Crystal	Symmetry	System	Method	Result	measured
Mg3Hf2TaN6	C2/m	-	DFT-r2SCAN	L* 47; redness (a*) -2; CIELAB b* (+ yellow, − blue) -13; CIELAB chroma C* 14	-
Na<sub>2</sub>HgGeS<sub>4</sub>	I-4	-	r2SCAN+rVV10	size of the S NMR quadrupolar coupling C<sub>Q</sub> 22.5 MHz; highest S NQR frequency 12.2 MHz	-
SrCu<sub>2</sub>	P6/mmm	-	DFT-r2SCAN	shortest Cu–Cu distance 2.44 Å; shortest Sr–Cu distance 3.24 Å	-
Pr<sub>2</sub>GeI<sub>2</sub>	P-3m1	-	r2SCAN+rVV10	hole effective mass in the ab plane 0.79 m_e; hole effective mass along the c axis 7.5 m_e	-
Sn2HfGeN4	Cm	+3% uniaxial strain along [010]	DFT-PBEsol	E<sub>strained</sub> − E<sub>unstrained</sub> 6.926 meV atom⁻¹; uniaxial stress (+ tensile, − compressive) 4.814 GPa	-
selenium monosulfide(001) slab	P1	outermost layer half a plane of Se, subsurface Se, S and Se, from the bulk band edges	DFT-HSE06	surface electron affinity (EA) 3.39 eV	-
Sr<sub>2</sub>VH<sub>6</sub>	Fm-3m	-	DFT-r2SCAN	energy above the convex hull 0.0 meV atom⁻¹; cohesive energy of the solid 3.05 eV atom⁻¹; volumetric mass density 3.40 g/cm³	-
BaZn(CO<sub>3</sub>)F<sub>2</sub>	P6<sub>3</sub>/m	-	DFT-r2SCAN	total (electronic + ionic) dielectric constant 10.4	-
Zr2AgZn	Pmm2	-	DFT (LDA)	E<sub>f</sub> -0.18 eV atom⁻¹	-
Ba<sub>3</sub>P<sub>6</sub>O<sub>6</sub>N<sub>8</sub>	P-3	Si<sub>N</sub>, site 6g at 0.02 0.33 0.4, in equilibrium with the phases into which the crystal would decompose	r2SCAN with HSE06 band edges	defect formation enthalpy with the Fermi energy at midgap 6.31 eV	-
CuHg2InTe4	Cm	+3.6% biaxial strain in the (010) plane	DFT-r2SCAN	volume per atom 34.2 Å³ per atom	-
Si<sub>1−x</sub>Ge<sub>x</sub> (x = 0.09375)/Si<sub>0.40625</sub>Ge<sub>0.5</sub>Sn<sub>0.09375</sub> heterostructure on Ge(110)	-	-	HSE06 with spin–orbit coupling	VBO (Si<sub>0.90625</sub>Ge<sub>0.09375</sub> relative to Si<sub>0.40625</sub>Ge<sub>0.5</sub>Sn<sub>0.09375</sub>) -0.334 eV; theoretical E<sub>g</sub>(Si<sub>0.90625</sub>Ge<sub>0.09375</sub>) 0.811 eV	-
Sc3AuN	Pm-3m, no. 221	-	DFT-r2SCAN	magnetization 0.10 T; degree of spin polarisation at the Fermi energy -68 %	-
Mg2AuGe	P4/mmm	-	DFT-r2SCAN	size of the Ge NMR quadrupolar coupling C<sub>Q</sub> 19.4 MHz; highest Ge NQR frequency 3.23 MHz	-
AgBiSe2	P-3m1	-	r2SCAN+rVV10	energy above the convex hull 27 meV atom⁻¹; cohesive energy of the solid 3.08 eV atom⁻¹; volumetric mass density 7.96 g/cm³; formation energy per atom including spin-orbit coupling -0.239 eV atom⁻¹	AgBiSe2 (room-temperature phase, hexagonal, P-3m1): density = 7.94 g/cm³ (298 K, X-ray)
SrAg2Se2	R-3m	-	SevenNet-0 (machine-learned potential)	lowest optical phonon frequency at Γ (imaginary shown as negative) 48.45 cm-1	-